Formula  Space group  Theory  Result
MnAl3Ge  R-3m, no. 166  DFT (r2SCAN)  cell volume (hexagonal axes, 15 atoms) 264.9 Å³
WOF4  P-1  r2SCANh  volume of the unit cell 353.5 Å³; number of atoms in the cell 24
Mn2NiAs  F-43m, no. 216  PET-OMat-S (machine-learned potential)  volume of the unit cell (16 atoms) 196.2 Å³; volume per atom 12.26 Å³
PdSnTe2  R-3m, no. 166  hybrid DFT (HSE06)  cell volume (hexagonal axes) 301.4 Å³; number of atoms in the cell 12
HfWN2  P-6m2, no. 187  DFT (PBEsol)  cell volume 43.08 Å³; number of formula units Z 1
Fe12CoGe3  Pm-3m, no. 221  DFT (r2SCAN)  unit cell volume (Z = 1) 192.0 Å³
Co2GeSe3  P21  DFT (r2SCAN)  volume of the conventional unit cell (12 atoms) 191.0 Å³
Li2Ba6Cd2S9  P3m1, no. 156  DFT (PBEsol)  cell volume 522.9 Å³; number of formula units Z 1
Ba3Er2O5Cl2  I4/mmm  DFT (r2SCAN)  cell volume (Z = 2) 477.4 Å³
ZnPd7BrF15  P1, no. 1  r2SCAN0  unit cell volume 308.2 Å³; number of atoms in the cell 24
Mo3Co3Ni2  Pmm2  DFT (PBEsol)  volume of the unit cell (Z = 1) 98.60 Å³; volume per atom 12.33 Å³
MgZnS2  Pna2_1, no. 33  r2SCAN+rVV10  unit cell volume 334.7 Å³; number of formula units Z 4
Ge5Si2C3  Cm, no. 8  PET-MAD-S 1.6 (machine-learned potential)  cell volume V (20 atoms) 282.9 Å³; volume per atom 14.15 Å³
RuCoAl2  P4/mmm, no. 123  DFT (PBEsol)  volume of the unit cell (Z = 1) 49.18 Å³
Ta3Cr3N4  P4mm, no. 99  PET-OMat-S (machine-learned potential)  cell volume 107.7 Å³; number of formula units Z 1
cubic Laves phase ZrNi2  -  DFT (r2SCAN)  cell volume (24 atoms) 330.6 Å³; volume per atom 13.78 Å³